## Cd$_{3}$O$_{5}$Si in P4/nmm, no. 129, point defect V$_{\mathrm{Si}}$, defect formation energy minimized over growth conditions
r2SCAN with HSE06 band edges results
remark: further charges may be stable
formation energy with Fermi level at valence band top (charge -2): 10.19 eV
formation energy with Fermi level at valence band top (charge -3): 12.97 eV
formation energy with Fermi level at valence band top (charge -4): 15.62 eV

## Co$_{3}$FeMg$_{2}$ in R$\bar{3}$m, no. 166
r2SCAN meta-GGA results
resistivity times mean free path along worst axis: 9.68 ×10⁻¹⁶ Ω m²
spin polarisation of current: 63 %

## TiNb11 in Cmmm, -1% uniaxial strain along [100]
r2SCAN meta-GGA results
remark: doubtful: the k-mesh, or the interpolation on it, may be too coarse
energy relative to the unstrained cell: 0.644 meV/atom
uniaxial stress, positive in tension: -0.876 GPa

## B$_{3}$Ca$_{4}$DyO$_{10}$ in Cm, no. 8
r2SCAN meta-GGA results
distance to the next valence band: 0.14 eV

## Ba$_{2}$CaO$_{6}$Rh in Fm$\bar{3}$m, no. 225
r2SCAN meta-GGA results
bulk over shear modulus: 1.91
longitudinal sound speed: 5.86 km/s
transverse sound speed: 3.26 km/s
mean sound speed: 3.63 km/s
Debye temperature: 443 K
minimum lattice thermal conductivity: 1.2 W/(m K)

## Hf$_{3}$Sb$_{2}$ZnZr$_{3}$ in P$\bar{6}$2m, no. 189, 121Sb Mössbauer spectrum
r2SCAN meta-GGA results
isomer shift against InSb (Sb): 2.28 mm/s
quadrupole coupling (Sb): -0.97 mm/s
field gradient Vzz (Sb): 2.21 ×10²¹ V/m²
field gradient's asymmetry (Sb): 0.00

## In$_{2}$LaMg$_{2}$ in P4/nmm, no. 129
r2SCAN meta-GGA results
electrons per atom (filled shells, La 5d): 2.2
band centre from the Fermi level (filled shells, La 5d): -1.46 eV
electrons per atom (filled shells, La 4f): 0.1
band centre from the Fermi level (filled shells, La 4f): -0.99 eV
electrons per atom (filled shells, In 5s): 1.4
band centre from the Fermi level (filled shells, In 5s): -5.56 eV

## Ag$_{4}$Pt in C2/m, no. 12
r2SCAN meta-GGA results
resistivity times mean free path along worst axis: 13.4 ×10⁻¹⁶ Ω m²